First-principles data

Formula  Theory  Result  expt.
AlSiON glass (20.5 at.% Al, 19.7 at.% Si, 39.5 at.% O and 20.4 at.% N)  a learned potential  density ρ 2.827 g/cm3; atomic density (N) 84.218 atoms/nm³; mean cation co-ordination number 4.161  -
CsCl-type CaTe  r2SCAN+rVV10  density ρ 4.70 g/cm3; E_hull (compound itself excluded from the hull) 348 meV per atom; crystal binding energy relative to isolated atoms 3.94 eV/atom  CaTe (B1, Fm-3m): density = 4.33 g/cm³; CaTe (Fm-3m): cohesive energy = 662 kJ/mol (heats of formation)